Rb4V6O12(TeO6)(TeO3)2 [R-3c] by DFT (r2SCAN) → Vzz(V) -3.66 ×10²¹ V/m², EFG asymmetry (V) 0.85, magnitude of CQ(V) 4.60 MHz, highest ν_NQR(V) 0.910 MHz
CuAc4LiO8 [No. 65] by DFT (r2SCAN) → average net Bader charge per Li atom 0.92 e, average net Bader charge per Cu atom 1.14 e, average net Bader charge per Ac atom 2.23 e, average net Bader charge per O atom -1.37 e
Zn5Nb4 [No. 139] by DFT (r2SCAN) → plasma energy ħω_p 3.80 eV, RMS Fermi velocity 3.27 ×10⁵ m/s, ρ0 × λ 13.3 ×10⁻¹⁶ Ω m², smallest intraband plasma frequency 2.63 eV, maximum plasma frequency 5.43 eV, resistivity × MFP along the best axis 7.26 ×10⁻¹⁶ Ω m²
AlZn7Ag4 [No. 8] by DFT (r2SCAN) → C46 8.5 GPa
Bi4PaErSr2 [No. 10] by r2SCAN+rVV10 → me* along b 2.0 m0, effective electron mass at 4° to the [101] direction 2.5 m0, effective electron mass at 6° to the [10−1] direction 13 m0
IrMoHf2 [No. 123] by DFT (r2SCAN) (remark: metallic, and in good metals electrons carry most of the heat) → K/G 2.36, vl 4.51 km s⁻¹, transverse speed of sound 2.34 km s⁻¹, average sound velocity 2.62 km s⁻¹, characteristic Debye temperature Θ 301 K, κL,min 0.76 W m-1 K-1
YSH [No. 187], biaxial ε∥ = +1.6%, (11-20) plane by HSE06+BSE → BSE refractive index at 589 nm 2.995
SrPtH3 [C2/c] by r2SCAN+rVV10 → shear modulus 22 GPa, modulus of elasticity in tension 58 GPa
MgYbSi [No. 62] by DFT (r2SCAN) → 5d orbital population per Yb atom (occupied states) 2.0, band center ε_5d − EF of occupied Yb states -3.37 eV, 4f orbital population per Yb atom (occupied states) 13.8, band center ε_4f − EF of occupied Yb states -0.23 eV, 3p orbital population per Si atom (occupied states) 3.6, band center ε_3p − EF of occupied Si states -2.37 eV
Ga2Zn2Ni3 [No. 166] by DFT (r2SCAN) → volume-normalized absorption cross section of a small nanosphere in water (400–700 nm) 24 μm²/μm³, volume-normalized absorption cross section of a small nanosphere in water (700–1350 nm) 4.2 μm²/μm³
Y6ScIn5 [Immm] by DFT (r2SCAN) → B0 60 GPa
In6Ir4Sr [No. 121] by DFT (r2SCAN) → average interband ε₂ between 800 and 2500 nm 33
C6H2F4O2 [P21/c], +2% biaxial strain in the (010) plane by r2SCAN+D3(BJ) → longest F–X distance (X = first-shell neighbor) 1.340 angstrom, strain perpendicular to the (010) plane -2.569 %
Ta2ThO7 [No. 12], electrons by r2SCAN+SOC → peak thermoelectric power factor per relaxation time at room temperature 9.0 ×10¹⁰ W/(m K² s), peak thermoelectric power factor per relaxation time at 600 K 18 ×10¹⁰ W/(m K² s), peak thermoelectric power factor per relaxation time at 900 K 25 ×10¹⁰ W/(m K² s)
ordered GaTe0.25Se0.25S0.5, sheet, uniaxial Δa/a0 = +1.5% at fixed transverse dimensions, with a the shortest lattice vector by DFT-PBEsol (remark: doubtful) → ionization potential (IP) 5.8 eV
Ti2MnFe [P4/mmm], (110) surface, 8.3 Å film by SevenNet-0 (machine-learned potential) → surface energy per unit area 2.1 J m⁻²
CuAg2FeO4 [No. 10] by hybrid DFT (HSE06) (remark: doubtful) → total magnetic moment per atom 0.1 μ_B/atom
Mg3LaAs3 [No. 62] by DFT (r2SCAN) → average net Bader charge per La atom 1.74 e, average net Bader charge per Mg atom 1.59 e, average net Bader charge per As atom -2.17 e
CdRb2CsF5 [No. 71], biaxial ε∥ = -1.5%, (100) plane by DFT-PBEsol (remark: doubtful) → hole effective mass mh* harmonically averaged over directions 1.923 m0
ordered Hf0.5Zr0.5O2 [No. 2], (001) surface plane, O-terminated, with O and Zr beneath by DFT (r2SCAN) → surface energy per unit area 1.7 J m⁻²
wurtzite CdSe, (10-10) surface plane by r2SCAN+rVV10 → surface ionization potential (IP) 6.0 eV; vs measured: CdSe (P63mc): surface ionisation energy 6.65 eV
Ce2CaCs2S6 [No. 12] by r2SCAN+rVV10 shifted to the HSE06 gap → n(589 nm, E ⊥ ab) 2.19, n (E ∥ b, λ = 589 nm) 2.49, a-axis refractive index at 589 nm 2.50
Cu3Mg9Y [No. 12] by DFT (r2SCAN) → product of resistivity and electron mean free path along the least favourable axis 15.0 ×10⁻¹⁶ Ω m²
CaIrSi3 [I4mm] by DFT (r2SCAN) → product of resistivity and electron mean free path along the least favourable axis 17.7 ×10⁻¹⁶ Ω m²
InFeF6 [No. 148] by r2SCAN+U → shear modulus 29.0 GPa, modulus of elasticity in tension 61.5 GPa, Poisson's ratio σ 0.06, D_calc 4.34 g cm⁻³, K 18.0 GPa, Ranganathan–Ostoja-Starzewski anisotropy index 4.3
ordered Mg0.5Zn0.5Se0.5S0.5 [No. 156] by DFT (r2SCAN) → Vzz(Mg) -0.24 ×10²¹ V/m², EFG asymmetry (Mg) 0.00, magnitude of CQ(Mg) 1.15 MHz, highest ν_NQR(Mg) 0.344 MHz, Vzz(Zn) -0.147 ×10²¹ V/m², EFG asymmetry (Zn) 0.00
Al3Cu2Rh [No. 164] by HSE03+SOC → DOS within ~0.2 eV of EF 0.186 states/eV per atom
Cd5ZnOHS5Cl [No. 11], (001) surface plane by r2SCAN+rVV10 → surface semi-local DFT ionization potential (IP) 7.19 eV, surface EA (semi-local DFT) 5.45 eV
In24MnSi23O72 [No. 149] by hybrid DFT (HSE06) → calculated band gap Eg 4.0 eV
PaS3 [No. 11] by r2SCAN+rVV10 → volume 23 Å3/atom
In2Mg7 [No. 12], (310) surface plane by DFT (r2SCAN) (remark: on (310), next to Mg) → r2SCAN H2(g) dissociative chemisorption barrier 0.868 eV, H2 dissociation TS energy (r2SCAN) 0.87 eV, r2SCAN energy of H2 fragments coadsorbed on neighboring sites -0.39 eV
WCa3O5Cl2 [No. 62] by hybrid DFT (HSE06) → calculated smallest valence-to-conduction band separation at the same k-point 5.04 eV, calculated band-gap energy (incl. SOC) 5.03 eV, calculated lowest direct bandgap including spin-orbit interaction 5.03 eV